Simulation summary

compound, symmetry, system, theory, remark, result
BaGe₃(101̄0) surface, P6₃/mmc, "top layer Ba, then Ge", r2SCAN, -, surface energy 0.52 J m-2
TmNi2Ge2, I4/mmm, -, r2SCAN, "metallic, and in good metals electrons carry most of the heat", bulk-to-shear modulus ratio 2.58; longitudinal elastic wave velocity (v_l) 4.70 km s⁻¹; transverse wave speed c_T 2.37 km s⁻¹; mean acoustic wave velocity 2.66 km s⁻¹; T_Debye 318 K; minimum lattice thermal conductivity κ_min 0.84 W/m-K
AuS₂Y, R3̄m, -, HSE06, -, elastic modulus (E) 34.6 GPa; elastic shear modulus 12 GPa; bulk modulus of elasticity 60 GPa
Nb2Co2InBi, I-42d, -, r2SCAN, -, bulk-to-shear modulus ratio 2.19; longitudinal elastic wave velocity (v_l) 5.10 km s⁻¹; transverse wave speed c_T 2.72 km s⁻¹; mean acoustic wave velocity 3.03 km s⁻¹; T_Debye 345 K; minimum lattice thermal conductivity κ_min 0.86 W/m-K
Mn2CoNi9, P4/mmm, -, r2SCAN, -, elastic shear modulus 96.9 GPa; elastic modulus (E) 249 GPa; transverse contraction ratio 0.28; ρ 8.76 g/cm3; incompressibility K 190 GPa; A_U 1.2
indium mononitride, P4₂/mnm, -0.5% biaxial strain in the (001) plane, AM05, -, E_strain 0.535 meV per atom; average in-plane stress (tensile positive) -0.798 GPa
CrMgMn₅O₂₄P₆, P1, -, r2SCAN+U, -, magnetic polarization J 0.026 T
Al₁₆Hf₆Rh₇(1 0 0) surface, Fm3̄m, "top layer 4 Al, then Hf₄Rh₃", r2SCAN, -, electron work function 4.11 eV
AlCr₄CuSe₈, F4̄3m, -, r2SCAN and HSE06, -, max. longitudinal piezo coefficient e 0.01 C/m²; max. longitudinal piezo coefficient d 0.1 pC/N; max. shear d coefficient 0.2 pC/N; magnitude of the hydrostatic piezoelectric coefficient d_h 0.0 pC/N; highest longitudinal piezoelectric coefficient g 1.2 mV m/N; largest electromechanical coupling k_t² 0.0 %
CuAu-I ordered InGaAs2, P-4m2, electrons, r2SCAN+SOC, "The undoped crystal's own electrons and holes change the coefficient by 10 μV/K or more up to 10¹⁸ per cm³ at 900 K, and the second set's often at heavier doping and lower temperature too. Those values hang on the gap, and on giving electrons and holes the same relaxation time. r2SCAN usually makes a gap too narrow. HSE06 gives these bands a gap of 0.59 eV", Seebeck coefficient at 900 K and a carrier concentration of 1e+18 cm⁻³ -156 uV/K; Seebeck coefficient at 900 K and a carrier concentration of 1e+19 cm⁻³ -115 uV/K
Cd₃SeTe₃Zn, Pm, "neutral selenium on the tellurium site (next to 3 Cd and 1 Zn), 32-atom cell, from the pure elements", LDA, doubtful: it includes the strain energy of another functional's geometry, formation energy E_f -0.34 eV
chalcopyrite CuS₂Tl, -, -, r2SCAN, -, root-mean-square displacement of Tl along one axis at 298 K 0.118 Å; root-mean-square displacement of Cu along one axis at 298 K 0.128 Å; root-mean-square displacement of S along one axis at 298 K 0.106 Å